Computed values

## trigonal Br6 Li1 Sb1 Tl1 (space group P312)
r²SCAN+rVV10 results
energy above hull: 57 meV/atom
cohesive energy: 2.61 eV/atom
states at Fermi level: 0.61 per eV per atom
unenhanced Sommerfeld coefficient: 12.87 mJ/(mol K²)
density: 4.67 g/cm³
formation energy with spin-orbit coupling: -0.845 eV/atom

## orthorhombic Ag4 Au1 Zn1 (space group Amm2)
r2SCAN meta-GGA results
energy above hull: 53 meV/atom
cohesive energy: 2.76 eV/atom
states at Fermi level: 0.28 per eV per atom
unenhanced Sommerfeld coefficient: 3.96 mJ/(mol K²)
density: 11.41 g/cm³
formation energy with spin-orbit coupling: -0.031 eV/atom

## orthorhombic Cu1 O6 Pd3 (space group Cmmm)
r²SCAN+U results
energy above hull: 0.0 meV/atom
states at Fermi level: 0.03 per eV per atom
unenhanced Sommerfeld coefficient: 0.8 mJ/(mol K²)
density: 7.27 g/cm³

## orthorhombic Pb1 Pr2 Zn5 (space group Cmcm)
r2SCAN meta-GGA results
remark: 4f levels left out
energy above hull: 6 meV/atom
states at Fermi level: 0.41 per eV per atom
unenhanced Sommerfeld coefficient: 7.68 mJ/(mol K²)
density: 7.97 g/cm³
formation energy with spin-orbit coupling: -0.460 eV/atom

## LaMgCo (space group P-1)
r2SCAN meta-GGA results
energy above hull: 140 meV/atom
cohesive energy: 3.42 eV/atom
states at Fermi level: 0.54 per eV per atom
unenhanced Sommerfeld coefficient: 3.81 mJ/(mol K²)
density: 5.36 g/cm³

## tetragonal Pd9 Sn1 Ti2 (space group P4/mmm)
r2SCAN meta-GGA results
energy above hull: 0.0 meV/atom
cohesive energy: 4.74 eV/atom
states at Fermi level: 0.14 per eV per atom
unenhanced Sommerfeld coefficient: 3.8 mJ/(mol K²)
density: 10.69 g/cm³
formation energy with spin-orbit coupling: -0.605 eV/atom

## tetragonal Bi1 In2 Ir1 La1 (space group P4/mmm)
r²SCAN+rVV10 results
energy above hull: 134 meV/atom
cohesive energy: 4.48 eV/atom
states at Fermi level: 0.62 per eV per atom
unenhanced Sommerfeld coefficient: 7.25 mJ/(mol K²)
density: 8.92 g/cm³
formation energy with spin-orbit coupling: -0.547 eV/atom

## SrV4S7 (space group P21/c)
r2SCAN meta-GGA results
energy above hull: 37 meV/atom
cohesive energy: 4.83 eV/atom
states at Fermi level: 0.26 per eV per atom
unenhanced Sommerfeld coefficient: 7.3 mJ/(mol K²)
density: 3.76 g/cm³